- (011) monoclinic CuMn(PO$_{4}$)$_{2}$ surface (space group P2$_{1}$/m), top layer O, then Cu and O, from the bulk band edges: r2SCAN meta-GGA VBM depth below vacuum 8.20 eV
- orthorhombic yttrium titanium tin oxide (Y$_{2}$TiSnO$_{7}$) (space group Imma): r2SCAN meta-GGA bandgap pressure coefficient α$_{P}$ 5.3 meV/GPa, calculated volume deformation potential of the band gap a$_{V}$ -1.03 eV, bulk modulus B 193 GPa